Simulation summary

With DFT-r2SCAN, we obtain for BaAg2O2 (I41/amd) a computed Eg (direct) of 2.17 eV. With DFT-r2SCAN, we obtain for tetragonal Mo-Fe-Co-Pt compound Mo2FeCoPt4 (P4/mmm) (remark: the magnetic order is undecided) a net spin moment of 0.00 μ_B/atom. Calculations on monoclinic C2H10F10N2Np2 (C2/c) with r²SCAN+rVV10 yield an enthalpy of formation of -2.00 eV per atom. With DFT-r2SCAN, we obtain for a cubic Co21Ge2B6(111) slab (Fm-3m) (7 Co termination above Co) an E_vac − EF of 4.84 eV.